Simulation summary

Compound  Space group  Functional  Result
lithium metaantimonate  R-3  DFT (r2SCAN)  conventional cell volume (hexagonal axes, 30 atoms) 339.6 Å³; volume per atom 11.32 Å³
NbZn6Sn  P4/mmm  MACE-MPA-0 (machine-learned potential)  conventional cell volume (8 atoms) 133.0 Å³
CuKSe  P63/mmc  DFT (r2SCAN)  conventional cell volume 144.5 Å³; number of atoms in the cell 6
LaLu2Pt2  P21/m  DFT (PBEsol)  conventional cell volume (10 atoms) 245.6 Å³
Bi2Cd  I4122  DFT (r2SCAN)  conventional cell volume 419.7 Å³; number of formula units Z 4; volume per atom 34.97 Å³
RbAgCdSe2  I-4m2  PET-MAD-S 1.6 (machine-learned potential)  conventional cell volume (Z = 2) 275.9 Å³
wurtzite BAs  P63mc  PET-OMAD-S (machine-learned potential)  conventional cell volume 54.61 Å³; number of formula units Z 2
NiCO3  R-3c  DFT (r2SCAN)  conventional cell volume (hexagonal axes, 30 atoms) 267.6 Å³; volume per atom 8.920 Å³
cadmium(II) chloride  R-3m  r2SCAN+D4  conventional cell volume (hexagonal axes, 9 atoms) 225.8 Å³
AlCuRu2  Fm-3m  DFT (PBEsol)  conventional cell volume (16 atoms) 205.6 Å³
Ge2Sn3SiC6  P1  DFT (r2SCAN)  conventional cell volume (12 atoms) 167.1 Å³
AgCaAsO4  Cmcm  DFT (PBEsol)  conventional cell volume 383.2 Å³; number of formula units Z 4
GeSi2N4  P21/m  PET-OMat-S (machine-learned potential)  conventional cell volume (14 atoms) 158.0 Å³
SnC5Si2  Cm  PET-OMat-S (machine-learned potential)  conventional cell volume 174.7 Å³; number of atoms in the cell 16
MoScO4  P-1  r2SCANh  conventional cell volume 136.6 Å³; number of formula units Z 2; volume per atom 11.38 Å³
Zn2PtNiSr  Cmcm  AM05  conventional cell volume 364.0 Å³; number of formula units Z 4; volume per atom 18.20 Å³
OsLi6N4  P42/nmc  DFT (PBEsol)  conventional cell volume 211.4 Å³; number of formula units Z 2; volume per atom 9.610 Å³
Al(NH3)(NH2)F2  Pc  r2SCAN+rVV10  conventional cell volume (20 atoms) 141.8 Å³; volume per atom 7.090 Å³
In2SeBr2Cl2  Fmmm  MACE-MPA-0 (machine-learned potential)  conventional cell volume 963.1 Å³; number of formula units Z 4
CuCo  P-6m2  EAM (force field)  conventional cell volume 22.98 Å³; number of atoms in the cell 2
RbCaCl3  Pm-3m  DFT (PBE)  conventional cell volume (5 atoms) 160.3 Å³
Cd5HgSSe5  R3  WC  conventional cell volume (hexagonal axes) 986.3 Å³; number of formula units Z 3
stannite-type AZTS  -  DFT (PBE)  conventional cell volume 376.9 Å³; number of formula units Z 2
Al2RuWTi  I4mm  MACE-MPA-0 (machine-learned potential)  conventional cell volume (Z = 2) 149.7 Å³
CuSiAsTe  R3m  DFT (PBEsol)  conventional cell volume (hexagonal axes) 277.0 Å³; number of atoms in the cell 12
rhombohedral Al4C3  R-3m  DFT (r2SCAN)  conventional cell volume (hexagonal axes, 21 atoms) 239.8 Å³
Co2Ag3F7  P-1  r2SCAN+U  conventional cell volume (12 atoms) 160.1 Å³; volume per atom 13.34 Å³
alpha-ThSi2-type lanthanum digermanide  -  DFT (r2SCAN)  conventional cell volume (Z = 4) 289.3 Å³
TlIn4Cl2Br3  C2/m  PET-MAD-S 1.6 (machine-learned potential)  conventional cell volume 692.0 Å³; number of atoms in the cell 20
Cu29Be3Ge4  C2/m  DFT (r2SCAN)  conventional cell volume 829.4 Å³; number of formula units Z 2; volume per atom 11.52 Å³
YZr3Al8  P3m1  hybrid DFT (HSE06)  conventional cell volume (12 atoms) 218.2 Å³
TiTlCsF6  P3m1  DFT (PBEsol)  conventional cell volume (Z = 1) 160.3 Å³